According to r2SCAN+rVV10, YLa₃O (Pm3̄m) has an energy above hull (E_hull) of 56 meV/atom, a crystal binding energy relative to isolated atoms of 5.23 eV per atom, a density of states at the Fermi energy of 0.72 per eV per atom, a Sommerfeld parameter γ from the bare DOS at E_F of 8.50 mJ/(mol K²) and a calculated density of 6.29 g/cc.

According to r²SCAN, PtIr₃Rh₃ (R3̄) has an energy above hull (E_hull) of 36 meV/atom, a crystal binding energy relative to isolated atoms of 6.20 eV per atom, a density of states at the Fermi energy of 1.08 per eV per atom, a Sommerfeld parameter γ from the bare DOS at E_F of 17.78 mJ/(mol K²), a calculated density of 18.12 g/cc and an E_form (SOC) of -0.013 eV per atom.

According to PBEsol+DMFT, the (110) surface of Sc5FeZn4 (P4/mmm) (4.6 Å film) has a coefficient of the T-linear term in the electronic heat capacity of 39.92 mJ/(mol K²).

At the r²SCAN level, MnRh5S (P4/mmm) shows an energy above hull (E_hull) of 79 meV/atom, a crystal binding energy relative to isolated atoms of 5.01 eV per atom, a density of states at the Fermi energy of 0.77 per eV per atom, a Sommerfeld parameter γ from the bare DOS at E_F of 12.74 mJ/(mol K²) and a calculated density of 10.22 g/cc.

According to r²SCAN, ZrTa2Ru (Immm) has an energy above hull (E_hull) of 68 meV/atom, a crystal binding energy relative to isolated atoms of 7.27 eV per atom, a density of states at the Fermi energy of 0.48 per eV per atom, a Sommerfeld parameter γ from the bare DOS at E_F of 4.48 mJ/(mol K²), a calculated density of 12.98 g/cc and an E_form (SOC) of -0.302 eV per atom.

According to PBEsol+DMFT, the (110) surface of RhIr (Pmmn) (4.4 Å thick layer) has a coefficient of the T-linear term in the electronic heat capacity of 8.936 mJ/(mol K²).

According to PBEsol+DMFT, InNi₂Cu (I4̄m2) (same cell size and shape as PtNi₂In) has a coefficient of the T-linear term in the electronic heat capacity of 9.084 mJ/(mol K²).

According to r2SCAN+rVV10, AsO₂ (arsenic dioxide) (P1̄) has a phonon contribution to the entropy (T = 50 K) of 4.8 J/(mol K), a phonon contribution to the entropy (T = 100 K) of 14.7 J/(mol K), a phonon contribution to the entropy (T = 200 K) of 36.0 J/(mol K), a phonon contribution to the entropy (T = 298 K) of 54.9 J/(mol K), a phonon contribution to the entropy (T = 600 K) of 97.5 J/(mol K) and a phonon contribution to the entropy (T = 1000 K) of 133.5 J/(mol K).

According to r2SCAN+rVV10, amorphous In–Hf–Zn–O (25.3 at.% In, 10.7 at.% Hf, 2.3 at.% Zn and 61.7 at.% O) (remark: a learned potential made the glass) has a S_vib(300 K) of 2.67 k_B per atom and a zero-point energy (ZPE) of 61.6 meV/atom.

According to r²SCAN, Pt₈YCa₃ (R3m) has an energy above hull (E_hull) of 14 meV/atom, a crystal binding energy relative to isolated atoms of 5.71 eV per atom, a density of states at the Fermi energy of 0.87 per eV per atom, a Sommerfeld parameter γ from the bare DOS at E_F of 24.7 mJ/(mol K²), a calculated density of 13.12 g/cc and an E_form (SOC) of -1.040 eV per atom.

According to PBEsol+DMFT, VCr2GaB4 (Pmmm) has a coefficient of the T-linear term in the electronic heat capacity of 11.880 mJ/(mol K²).

At the PBEsol+DMFT level, Ti3Cu4 (I4/mmm) (-2.4% biaxial strain in the (001) plane) shows a coefficient of the T-linear term in the electronic heat capacity of 14.889 mJ/(mol K²).

At the r²SCAN level, TmCo2B2C (I4/mmm) shows an energy above hull (E_hull) of 22 meV/atom, a density of states at the Fermi energy of 0.44 per eV per atom, a Sommerfeld parameter γ from the bare DOS at E_F of 6.24 mJ/(mol K²), a calculated density of 8.47 g/cc and a net magnetic moment excluding 4f moments of 0.00 μB per formula unit.

According to PBEsol+DMFT, Ir₂Nb (Fd3̄m) has a coefficient of the T-linear term in the electronic heat capacity of 8.634 mJ/(mol K²).

According to PBEsol+DMFT, LaCrO4 (I41/a) (on the lattice of LaMoO4) has a coefficient of the T-linear term in the electronic heat capacity of 31.434 mJ/(mol K²).

When ZrO2 (phase not stated) at ambient pressure is measured, the standard entropy is 50.4 J/(mol K) (298 K). According to PET-OMAD-S (machine-learned potential), ZrO2 (P42/nmc) (at 20 GPa) has an entropy at 298.15 K of 46.32 J/(mol K).